According to DFT-PBEsol, Sn$_2$CuAuNi$_4$ (space group Amm2, no. 38) has a volume of the unit cell (16 atoms) of 217.7 Å³. At the MACE-MPA-0 (machine-learned potential) level, MgAgSbO$_4$ (space group I-4, no. 82) shows a conventional cell volume of 250.5 Å³ and a number of formula units Z of 2.